ScTe2 (P-3m1) was studied in rev-vdW-DF2, where its ionisation energy of a free-standing layer equals 5.81 eV, its vacuum potential step across an isolated monolayer equals 0.00 eV, its calculated band gap increase from bulk to freestanding monolayer equals 0.00 eV and its isolated-layer net areal moment density m/A equals 0 μB per nm².